trigonal Pd2LaSrSb2 (P-3m1) was studied in r2SCAN+rVV10 (remark: metallic, and in good metals electrons carry most of the heat), where its bulk over shear modulus equals 2.39, its longitudinal sound speed equals 3.97 km/s, its transverse sound speed equals 2.06 km/s, its mean sound speed equals 2.30 km/s, its Debye temperature equals 231 K and its minimum lattice thermal conductivity equals 0.51 W/(m K).
cubic Fe7Ti4Ge6 (Im-3m) was studied in r2SCAN (remark: metallic, and in good metals electrons carry most of the heat), where its bulk over shear modulus equals 2.08, its longitudinal sound speed equals 5.34 km/s, its transverse sound speed equals 2.89 km/s, its mean sound speed equals 3.23 km/s, its Debye temperature equals 401 K and its minimum lattice thermal conductivity equals 1.1 W/(m K).
Within r2SCAN, Hf3Ru4In (R-3m) (remark: metallic, and in good metals electrons carry most of the heat) is found to have a bulk over shear modulus of 2.10, a longitudinal sound speed of 5.05 km/s, a transverse sound speed of 2.72 km/s, a mean sound speed of 3.04 km/s, a Debye temperature of 354 K and a minimum lattice thermal conductivity of 0.90 W/(m K).
tetragonal Ga4InAg3Ba2 (P-4m2) was studied in r2SCAN (remark: metallic, and in good metals electrons carry most of the heat), where its bulk over shear modulus equals 2.19, its longitudinal sound speed equals 3.56 km/s, its transverse sound speed equals 1.89 km/s, its mean sound speed equals 2.12 km/s, its Debye temperature equals 219 K and its minimum lattice thermal conductivity equals 0.49 W/(m K).
Within r2SCAN, orthorhombic AlZnAuNb (Pmmm) (remark: metallic, and in good metals electrons carry most of the heat) is found to have a bulk over shear modulus of 2.18, a longitudinal sound speed of 4.97 km/s, a transverse sound speed of 2.65 km/s, a mean sound speed of 2.96 km/s, a Debye temperature of 350 K and a minimum lattice thermal conductivity of 0.90 W/(m K).
Within r2SCAN, monoclinic Al2GaLa2 (C2/m) (remark: metallic, and in good metals electrons carry most of the heat) is found to have a bulk over shear modulus of 1.64, a longitudinal sound speed of 4.19 km/s, a transverse sound speed of 2.43 km/s, a mean sound speed of 2.70 km/s, a Debye temperature of 270 K and a minimum lattice thermal conductivity of 0.57 W/(m K).
Within r2SCAN, tetragonal ZnTi4Zr (P4/mmm) (remark: metallic, and in good metals electrons carry most of the heat) is found to have a bulk over shear modulus of 2.66, a longitudinal sound speed of 5.52 km/s, a transverse sound speed of 2.76 km/s, a mean sound speed of 3.10 km/s, a Debye temperature of 354 K and a minimum lattice thermal conductivity of 0.91 W/(m K).
Within r2SCAN, Ca4As2S (I-42d) is found to have a bulk over shear modulus of 1.62, a longitudinal sound speed of 5.11 km/s, a transverse sound speed of 2.98 km/s, a mean sound speed of 3.30 km/s, a Debye temperature of 338 K and a minimum lattice thermal conductivity of 0.73 W/(m K).
orthorhombic Ti2Y (Cmcm) was studied in r2SCAN (remark: metallic, and in good metals electrons carry most of the heat), where its bulk over shear modulus equals 1.67, its longitudinal sound speed equals 4.99 km/s, its transverse sound speed equals 2.88 km/s, its mean sound speed equals 3.19 km/s, its Debye temperature equals 337 K and its minimum lattice thermal conductivity equals 0.75 W/(m K).
Within r2SCAN+rVV10, orthorhombic Hg3K2Ge2S8 (Aea2) is found to have a bulk over shear modulus of 1.89, a longitudinal sound speed of 2.93 km/s, a transverse sound speed of 1.63 km/s, a mean sound speed of 1.81 km/s, a Debye temperature of 184 K and a minimum lattice thermal conductivity of 0.40 W/(m K).
Within r2SCAN, tetragonal Ru2CoZr3 (P4/mmm) (remark: metallic, and in good metals electrons carry most of the heat) is found to have a bulk over shear modulus of 2.14, a longitudinal sound speed of 5.64 km/s, a transverse sound speed of 3.02 km/s, a mean sound speed of 3.38 km/s, a Debye temperature of 390 K and a minimum lattice thermal conductivity of 0.98 W/(m K).
zinc-blende indium monoarsenide (F-43m) was studied in r2SCAN+rVV10, where its bulk over shear modulus equals 2.10, its longitudinal sound speed equals 4.19 km/s, its transverse sound speed equals 2.26 km/s, its mean sound speed equals 2.52 km/s, its Debye temperature equals 247 K and its minimum lattice thermal conductivity equals 0.52 W/(m K). Experiment gives it a longitudinal speed of sound of 4.28 km/s, a transverse speed of sound of 2.35 km/s and a Debye temperature of 262 K.